Simulation summary

MgCdZn2Se4 in I-42m / HSEsol / magnetic moment 0.00 μB/atom
Ti6Rh5Ga in Immm / DFT-r2SCAN / magnetic moment 0.00 μB/atom